Computed values

[r2SCAN+rVV10] C15H15NO6S (P-1): V_zz(N) = -6.87 ×10²¹ V/m², quadrupole asymmetry parameter for nitrogen = 0.37, N NQCC (absolute value) = 3.40 MHz, highest zero-field quadrupole resonance frequency of the N nuclei = 2.86 MHz, V_zz(S) = 8.90 ×10²¹ V/m², quadrupole asymmetry parameter for sulfur = 0.17
[r2SCAN+U+rVV10] Ni(SO4)2 (C2/m): V_zz(Ni) = -3.50 ×10²¹ V/m², quadrupole asymmetry parameter for nickel = 0.54, Ni NQCC (absolute value) = 13.7 MHz, highest zero-field quadrupole resonance frequency of the Ni nuclei = 7.18 MHz, V_zz(S) = -4.51 ×10²¹ V/m², quadrupole asymmetry parameter for sulfur = 0.12
[r2SCAN+rVV10] RhBi4Te (C2/c): V_zz(Rh) = -1.37 ×10²¹ V/m², quadrupole asymmetry parameter for rhodium = 0.04, V_zz(Te) = -32.0 ×10²¹ V/m², quadrupole asymmetry parameter for tellurium = 0.65